formula & space group & method & result \\
\hline
C8H11NO7 & P-1 & r2SCAN+rVV10 & electric field gradient Vzz at N 0.35 ×10²¹ V/m²; EFG asymmetry (N) 0.94; magnitude of the N quadrupole coupling constant 0.174 MHz; maximum nitrogen nuclear quadrupole resonance (NQR) frequency 0.171 MHz \\
Y₃Mg₃PdCuAl & No. 174 & DFT-r2SCAN & electric field gradient Vzz at Y 4.09 ×10²¹ V/m²; EFG asymmetry (Y) 0.25; electric field gradient Vzz at Mg 0.18 ×10²¹ V/m²; EFG asymmetry (Mg) 0.53; magnitude of the Mg quadrupole coupling constant 0.890 MHz; maximum magnesium nuclear quadrupole resonance (NQR) frequency 0.254 MHz \\
Ta15Ru & Pm-3m & DFT-r2SCAN & electric field gradient Vzz at Ru 0.00 ×10²¹ V/m² \\
AcZrAsO₂ & No. 63 & DFT-r2SCAN & electric field gradient Vzz at Ac 30.4 ×10²¹ V/m²; EFG asymmetry (Ac) 0.73; electric field gradient Vzz at Zr -26.8 ×10²¹ V/m²; EFG asymmetry (Zr) 0.00; magnitude of the Zr quadrupole coupling constant 114 MHz; maximum zirconium nuclear quadrupole resonance (NQR) frequency 34.2 MHz \\
2H-MoSe2 & P63/mmc & r2SCAN+rVV10 & electric field gradient Vzz at Mo -7.15 ×10²¹ V/m²; EFG asymmetry (Mo) 0.00; magnitude of the Mo quadrupole coupling constant 3.80 MHz; maximum molybdenum nuclear quadrupole resonance (NQR) frequency 1.14 MHz; electric field gradient Vzz at Se -10.5 ×10²¹ V/m²; EFG asymmetry (Se) 0.00 \\
Sc2Co2In & Cmmm & DFT-r2SCAN & electric field gradient Vzz at Sc -1.40 ×10²¹ V/m²; EFG asymmetry (Sc) 0.95; magnitude of the Sc quadrupole coupling constant 7.46 MHz; maximum scandium nuclear quadrupole resonance (NQR) frequency 1.44 MHz; electric field gradient Vzz at Co -3.27 ×10²¹ V/m²; EFG asymmetry (Co) 0.69 \\
RhAu₃Sn₆ & No. 14 & DFT-r2SCAN & electric field gradient Vzz at Rh 1.83 ×10²¹ V/m²; EFG asymmetry (Rh) 0.55 \\
C₈H₂₀Br₂CoN₄O₄ & No. 14 & r2SCAN+rVV10 & electric field gradient Vzz at Co 10.7 ×10²¹ V/m²; EFG asymmetry (Co) 0.42; magnitude of the Co quadrupole coupling constant 108 MHz; maximum cobalt nuclear quadrupole resonance (NQR) frequency 22.8 MHz; electric field gradient Vzz at Br 11.0 ×10²¹ V/m²; EFG asymmetry (Br) 0.29 \\
FrNbS3 & Pnma & r2SCAN+rVV10 & electric field gradient Vzz at Fr -5.02 ×10²¹ V/m²; EFG asymmetry (Fr) 0.54; electric field gradient Vzz at Nb 7.18 ×10²¹ V/m²; EFG asymmetry (Nb) 0.19; magnitude of the Nb quadrupole coupling constant 55.6 MHz; maximum niobium nuclear quadrupole resonance (NQR) frequency 9.24 MHz \\
PbZrGeO₅ & No. 15 & DFT-r2SCAN & electric field gradient Vzz at Ge 2.17 ×10²¹ V/m²; EFG asymmetry (Ge) 0.05; magnitude of the Ge quadrupole coupling constant 10.3 MHz; maximum germanium nuclear quadrupole resonance (NQR) frequency 1.71 MHz \\
FrLa3F10 & Fm-3m & DFT-r2SCAN & electric field gradient Vzz at Fr 0.00 ×10²¹ V/m²; electric field gradient Vzz at La 4.10 ×10²¹ V/m²; EFG asymmetry (La) 0.00; magnitude of the La quadrupole coupling constant 20.4 MHz; maximum lanthanum nuclear quadrupole resonance (NQR) frequency 4.37 MHz \\
CsRbGeO₂S & No. 12 & DFT-r2SCAN & electric field gradient Vzz at S 16.2 ×10²¹ V/m²; EFG asymmetry (S) 0.15; magnitude of the S quadrupole coupling constant 27.1 MHz; maximum sulfur nuclear quadrupole resonance (NQR) frequency 13.6 MHz \\